NbNi₂Pt₈ (C2/m) / r²SCAN / electronic density of states at the Fermi level N(EF) 0.95 per eV per atom
Tc(NH₃)₂O(OH)₂ (C2) / r2SCAN+rVV10 / shear modulus of elasticity 24 GPa / Young's modulus E 63 GPa
MgInGa (F4̄3m) / r²SCAN / imaginary part of the interband dielectric function at 3 eV 22 / imaginary part of the interband dielectric function at 5 eV 3.0
TlCuTe (P6̄m2) / r2SCAN+rVV10 / imaginary part of the interband dielectric function at 3 eV 23 / imaginary part of the interband dielectric function at 5 eV 9.2
Mg₂Au₈Al (Immm) / r²SCAN / PDOS(EF) of gold 5d orbitals per eV per atom of Au 0.064 / PDOS(EF) of aluminum 3p orbitals per eV per atom of Al 0.36
TmRh₃C (Pm3̄m), holes / r2SCAN + spin-orbit coupling (remark: The undoped crystal's own electrons and holes change the coefficient by 10 μV/K or more up to 10²⁰ per cm³ at 300 K, up to 10²¹ at 600 K and up to 10²¹ at 900 K, and the second set's often at heavier doping and lower temperature too. Those values, of which some even have their sign reversed, hang on the overlap, and on giving electrons and holes the same relaxation time. r2SCAN can close a real gap. In the DFT code and without spin-orbit coupling, HSE06 gives these bands no gap) / thermopower at room temperature for a doping level of 1e+18 cm⁻³ -11 μV K⁻¹ / thermopower at room temperature for a doping level of 1e+19 cm⁻³ -11 μV K⁻¹ / thermopower at room temperature for a doping level of 1e+20 cm⁻³ -9 μV K⁻¹ / thermopower at room temperature for a doping level of 1e+21 cm⁻³ 38 μV K⁻¹
Cs₂PdHg₂H₄ (I4/mmm) / r²SCAN / energy separation ΔE to the next valence band 2.56 eV
Rb₂Ga₂Sb₂O₇ (P3̄m1) / r²SCAN / principal component of the electric field gradient at the rubidium site 2.30 ×10²¹ V/m² / EFG asymmetry (Rb) 0.00 / absolute value of eQV_zz/h at the rubidium nucleus 7.41 MHz / maximum rubidium nuclear quadrupole resonance (NQR) frequency 3.71 MHz / principal component of the electric field gradient at the gallium site -1.46 ×10²¹ V/m² / EFG asymmetry (Ga) 0.00
MgGa₂SnAs₄ (I4̄2m), As vacancy / DD-RSH-CAM (remark: further charges may be stable) / charge-state transition level (+/−) referenced to the VBM 1.06 eV / charge-state transition level (+/−) under the CBM 0.25 eV
Ga₅PAs₃Sb (R3m) / r²SCAN / volume 23.4 Å^3/atom
RbYbSe₂ (P6₃/mmc) / r²SCAN / volume 29.5 Å^3/atom
Rb₄CuCd₃F₁₂ (I4/mmm) / r2SCAN+U / formation energy from the elements -2.63 eV/atom
SrCuScS3 (P21/m) / r²SCAN / minimum Cu–S interatomic distance 2.30 Å / minimum Sc–S interatomic distance 2.56 Å / minimum Sr–S interatomic distance 2.99 Å
CoIrNiPtCu6 (Pm), 1 + 1 superlattice / PBEsol / computed Eg 0.00 eV
MgSc₅Ir₄ (P4/mmm) / r²SCAN / length of lattice vector a 3.155 Å / c 18.44 Å / crystallographic density Dx 9.208 g/cc / mean NN distance 2.795 Å / closest atom–atom distance 2.739 Å
Sc₄InS₂ (Cmcm) / r²SCAN / electrical resistivity at 300 K 63.0 μΩ-cm
Ca₁₆La₇ZnSb₈O₄₈ (P1) / r2SCANh / computed Eg 1.23 eV
ZnSe₀.₉₂₇O₀.₀₇₃ (F4̄3m), substitutionally disordered alloy / HSE06 / computed electronic band gap Eg with SOC included 1.82 eV / computed band-gap bowing 6.93 eV / band gap bowing with SOC 7.16 eV
BeGeSb₂ (I4̄2d), at 300 K / r2SCAN+rVV10 / cubic anharmonic force as a percentage of the harmonic force at classical thermal displacements 16 / % of heat-carrying phonon scattering from 4ph processes 10 / wave-like tunneling share of κL in percent 0.00
Cs₂PuBr₄ (I4/mmm) / r2SCAN+rVV10 / volume 43.1 Å^3/atom
ScGa₂RhO₆ (R3̄m), (0001) facet / r²SCAN (remark: may be polar) / surface energy per unit area 1.38 J m-2
NaZnPuO5 (C2/c) / r²SCAN / ΔE_hull 96 meV/atom / cohesive energy per atom 4.60 eV/atom / crystallographic density Dx 6.02 g/cc / formation enthalpy with spin-orbit coupling -2.178 eV/atom
CaCdFeF₆ (P4₂nm) / r2SCAN+U / ΔE_hull 52 meV/atom / crystallographic density Dx 4.14 g/cc
Sr₄FePtO₈ (Cmmm), at 300 K / r2SCAN+U / cubic anharmonic force as a percentage of the harmonic force at classical thermal displacements 17 / % of heat-carrying phonon scattering from 4ph processes 13 / wave-like tunneling share of κL in percent 15